Calculated properties

| compound | space group | case | experiment | method | result |
|---|---|---|---|---|---|
| BaWN3 | P21/c | - | - | r2SCAN | V$_{zz}$ at the Ba nucleus -4.68 ×10²¹ V/m²; EFG asymmetry parameter η at the Ba site 0.79; Ba quadrupolar coupling constant C$_Q$ (absolute value) 26.7 MHz; highest Ba NQR frequency 14.7 MHz; V$_{zz}$ at the W nucleus 28.1 ×10²¹ V/m²; EFG asymmetry parameter η at the W site 0.73 |
| GeBr$_2$F$_{10}$ | P2$_1$/c, No. 14 | (010)-oriented surface, F termination above F and Br, from the bulk band edges | - | r²SCAN+rVV10 | CBM depth below vacuum 4.96 eV |
| HfOSe | P2$_1$3, No. 198 | - | - | rev-vdW-DF2 | mass per unit volume 9.30 g/cm³; energy above the convex hull of competing phases 40 meV per atom |
| A15 Mo3Ge | Pm-3n | Fe substituting for Ge, 1 in 8 | - | PBEsol | lattice constant a 4.903 Å; doped-site bond distance d$_{avg}$, averaged over the 12 nearest neighbours 2.718 Å; change in average atomic volume -0.310 % |
| tetradymite (Bi$_2$Te$_2$S) | - | bismuth vacancy defect | - | r²SCAN+rVV10 with HSE06 band edges | transition level (+1/+3) above E$_v$ 0.01 eV; transition level (+1/+3) below E$_c$ 0.77 eV; transition level (-3/+1) above E$_v$ 0.41 eV; transition level (-3/+1) below E$_c$ 0.37 eV |
| BaS$_3$ (barium trisulfide) | P$\bar{4}$2$_1$m, No. 113 | bromine substituting for sulfur, 4e site at (0.18, 0.68, 0.48), most favorable growth conditions for the defect | - | r²SCAN+rVV10 with HSE06 band edges | defect formation energy ΔH$_D$,q (q = +1, E$_F$ = E$_V$) 0.69 eV; defect formation energy ΔH$_D$,q (q = 0, E$_F$ = E$_V$) 1.18 eV; defect formation energy ΔH$_D$,q (q = -1, E$_F$ = E$_V$) 2.47 eV |
| ScCoNiSn intermetallic | F$\bar{4}$3m, No. 216 | double counting: fixed, bands: r2scan, kelvin: 600 | - | r²SCAN+DMFT at 600 K with a fixed double counting, paramagnetic | DMFT bandgap E$_g$ in the PM phase 0.0 eV; largest long-lived local moment along one axis in paramagnetic DMFT 0.50 μB |
| scandium lanthanum bismuth oxide Sc$_4$La$_3$BiO$_{12}$ | P1, No. 1 | (001) in-plane biaxial strain of -2% | - | PET-MAD-S 1.6 (machine-learned potential) | energy difference ΔE with respect to the unstrained lattice 7.755 meV per atom; average in-plane stress (tensile positive) -4.857 GPa |
| Ni2B | I4/mcm | - | formation enthalpy -63.8 kJ/mol (tetragonal, 298 K) | r2SCAN | formation energy per atom -0.29 eV/atom |
| SrTiSi$_2$O$_7$ | Cmcm, No. 63 | - | - | r2SCAN | m*$_h$,∥c 1.0 m₀; hole mass along the a-axis 1.1 m₀ |
| SrPd2GaSb | P4/nmm | - | - | r2SCAN | Ga quadrupolar coupling constant C$_Q$ (absolute value) 19.5 MHz; highest Ga NQR frequency 9.77 MHz; V$_{zz}$ at the Sb nucleus 7.42 ×10²¹ V/m²; EFG asymmetry parameter η at the Sb site 0.00; Sb quadrupolar coupling constant C$_Q$ (absolute value) 97.4 MHz; highest Sb NQR frequency 29.2 MHz |
| thallium bismuth neptunium sulfide Tl$_2$Bi$_2$NpS$_6$ | C2/m, No. 12 | - | - | r²SCAN+rVV10 | N$_v$ at 300 K 6.4e+19 per cm³; VB1–VB2 splitting in the spin channel of the VBM 0.10 eV; energy offset to the valence-band maximum of the other spin channel 0.32 eV |